First-principles data

When GaFe2B2 (Cmmm, no. 65) is calculated with MACE-MPA-0 (machine-learned potential), the unit cell volume is 89.81 Å³ and the number of formula units Z is 2. We ran hybrid DFT (HSE06) on AuRb3I2 (I4/mmm, no. 139) and found that its volume of the unit cell is 600.0 Å³, its number of atoms in the cell is 12 and its volume per atom is 50.00 Å³. When Pt2NiTa (Pmmn, no. 59) is calculated with DFT (r2SCAN), the unit cell volume (Z = 2) is 115.8 Å³. When BaNO2Cl (Pmmn, no. 59) is calculated with r²SCAN+rVV10, the unit cell volume is 186.5 Å³ and the number of atoms in the cell is 10. We ran PBE+D3 on alpha-Zn2BaAs2 and found that its unit cell volume is 452.6 Å³ and its number of atoms in the cell is 20. When La2Sc (I4/mmm, no. 139) is calculated with vdW-DF3-opt2, the cell volume is 189.7 Å³ and the number of formula units Z is 2. We ran PET-MAD-S 1.6 (machine-learned potential) on AgSbTe2 (Cmmm, no. 65) and found that its volume of the unit cell is 223.6 Å³ and its number of atoms in the cell is 8. We ran DFT (r2SCAN) on Cu2SnSiP4 (I-4) and found that its cell volume V is 309.0 Å³, its number of atoms in the cell is 16 and its volume per atom is 19.31 Å³. We ran PBE+D3(BJ) on SnHfTe4 (P2/m, no. 10) and found that its volume of the conventional unit cell is 183.4 Å³, its number of formula units Z is 1 and its volume per atom is 30.57 Å³. We ran r²SCAN+SOC on Zn3CdSeTe2S (Pm, no. 6) and found that its conventional cell volume (8 atoms) is 209.9 Å³. When Zr2La2O7 pyrochlore is calculated with DFT-PBEsol, the unit-cell volume (Z = 8) is 1238 Å³ and the volume per atom is 14.07 Å³. When FeNbP (Pnma, no. 62) is calculated with DFT (r2SCAN), the volume of the conventional unit cell (Z = 4) is 150.8 Å³. We ran DFT (r2SCAN) on AuErO2 (R-3m, no. 166) and found that its unit cell volume (hexagonal axes, Z = 3) is 191.4 Å³. We ran OFR2 on LaPtGe2Sn (I4mm, no. 107) and found that its volume of the conventional unit cell (Z = 2) is 217.4 Å³. We ran DFT-PBEsol on Nb3Zr2Si2N3 (Cm, no. 8) and found that its unit cell volume (20 atoms) is 270.3 Å³ and its volume per atom is 13.51 Å³. When Cs2MnI6 (Fm-3m) is calculated with DFT-PBEsol, the unit cell volume (Z = 4) is 1405 Å³.